Ta3W5 (R32) was studied in EAM (force field), where its volume of the conventional unit cell (hexagonal axes) equals 415.9 Å³ and its number of atoms in the cell equals 24.
Within DFT (LDA), Na2AgAs (Cmcm) is found to have a volume of the conventional unit cell (Z = 4) of 334.1 Å³.
Within r2SCAN+rVV10, C15 Laves phase BaPd2 (Fd-3m) is found to have a volume of the conventional unit cell (24 atoms) of 504.2 Å³.
Na2RuONCl5 (Pmn21) was studied in r2SCAN+rVV10, where its volume of the conventional unit cell (Z = 2) equals 432.2 Å³.
Zn2SeS (Pna21) was studied in r2SCAN+rVV10, where its volume of the conventional unit cell equals 333.6 Å³, its number of formula units Z equals 4 and its volume per atom equals 20.85 Å³.
Within DFT-PBEsol, ZnTa2O6 (P42/mnm) is found to have a volume of the conventional unit cell (18 atoms) of 205.7 Å³.
spinel Y2CdS4 was studied in r2SCAN+rVV10, where its volume of the conventional unit cell equals 1407 Å³ and its number of atoms in the cell equals 56.
Within DFT-PBEsol, Ga5As2Sb3 (Imm2) is found to have a volume of the conventional unit cell of 521.5 Å³ and a number of atoms in the cell of 20.
Within r2SCAN+U, Li2TiVO4 (Imma) is found to have a volume of the conventional unit cell (Z = 4) of 290.6 Å³.
Within BLYP, In3Al2GaSb6 (C2/m) is found to have a volume of the conventional unit cell (24 atoms) of 696.8 Å³.
PbO (I41/a) was studied in DFT-HSE06, where its volume of the conventional unit cell (32 atoms) equals 810.6 Å³.
Co2ZnGe (Cmmm) was studied in rMS-RPBEl, where its volume of the conventional unit cell equals 92.57 Å³ and its number of atoms in the cell equals 8.